Computed values

r2SCAN run on Ca3 O5 Si1 (P63mc), at 600 K finished: frequency at 50% cumulative lattice thermal conductivity = 89 cm^-1, frequency at 90% cumulative lattice thermal conductivity = 335 cm^-1
MACE-MPA-0 (machine-learned potential) run on C2 N4 Si1 (Pn-3m) finished: E_f = -0.30 eV atom⁻¹
r2SCAN run on Ti5MnFe6 (Immm) finished: Mn magnetic moment = 3.27 Bohr magnetons
r2SCAN run on Hf1 Rh2 Zn1 (P4/mmm) finished: ρab (phonon-limited, 300 K) = 13.99 μΩ cm, phonon contribution to the c-axis resistivity at 300 K = 10.50 μΩ cm, electron-phonon mass enhancement parameter λ = 0.093, electron mean free path at 300 K = 32.67 nm
r2SCAN run on ZrCo2RuB (P4/mmm) finished: Zr 4d projected DOS at the Fermi level (states/eV per Zr atom) = 0.068, Co 3d projected DOS at the Fermi level (states/eV per Co atom) = 0.62, Ru 4d projected DOS at the Fermi level (states/eV per Ru atom) = 0.45, B 2p projected DOS at the Fermi level (states/eV per B atom) = 0.039
r2SCAN run on O8 Pm1 Pr1 V2 (I-4m2) finished: conduction-band effective mass parallel to the ab plane = 1.3 m_e, electron effective mass along [001] = 0.96 m_e
r2SCAN run on Y3AgIn3Ge2 (P-62m) finished: ρ × λ (worst axis) = 26.2 ×10⁻¹⁶ Ω m²
r2SCAN with HSE06 band edges run on Br3 Cu3 P4 S3 (Pnma), sulfur vacancy (VS), site 4c at 0.44 0.25 0.38 finished: PL FWHM (300 K, hole capture, initial charge -1) = 0.43 eV
r2SCAN+U run on Ba1 Mo2 O16 P4 (P21/c), at 300 K finished: phonon frequency below which 50% of the heat is carried for a grain size of 100 nm = 87 cm^-1
r2SCAN run on Ca2 Co1 In4 Ni1 (Amm2), on the lattice of Ca2NiAuIn4 (remark: without LO-TO splitting) finished: ω_max(Γ) = 185 cm^-1
r2SCAN+rVV10 run on K4CdAs2 (R-3m) finished: calculated electronic band gap = 0.96 eV
HSE06 + spin-orbit coupling run on C4H6FKN2O6S (P-1), n-type conduction (remark: The electrons are so heavy that they may hop rather than move in bands, which the calculation assumes) finished: Seebeck coefficient at 300 K and a carrier concentration of 1e+18 cm⁻³ = -732 uV/K, Seebeck coefficient at 300 K and a carrier concentration of 1e+19 cm⁻³ = -533 uV/K, Seebeck coefficient at 300 K and a carrier concentration of 1e+20 cm⁻³ = -334 uV/K, Seebeck coefficient at 300 K and a carrier concentration of 1e+21 cm⁻³ = -127 uV/K